CsKLi2ZrS4 (P2) by PET-OMAD-S (machine-learned potential) => unit cell volume (9 atoms) 240.8 Å³
CaIrSn5 (P4/mmm) by r2SCAN => unit cell volume 170.5 Å³, number of atoms in the cell 7
β1-potassium hexafluorouranate(IV) by HISS => unit cell volume 139.5 Å³, number of atoms in the cell 9, volume per atom 15.50 Å³
TaNbW2S8 (Pmm2) by HSE06 => unit cell volume 247.2 Å³, number of formula units Z 1
Sr3CaZn2N4 (Amm2) by PBEsol => unit cell volume 359.2 Å³, number of formula units Z 2, volume per atom 17.96 Å³
CoPdGe (P4/nmm) by PET-OMat-S (machine-learned potential) => unit cell volume 83.14 Å³, number of formula units Z 2
Zr3N4 (C2/m) by r2SCAN-L => unit cell volume (Z = 2) 190.4 Å³, volume per atom 13.60 Å³
calcium difluoride (P4/mmm) by PBEsol => unit cell volume (3 atoms) 40.34 Å³, volume per atom 13.45 Å³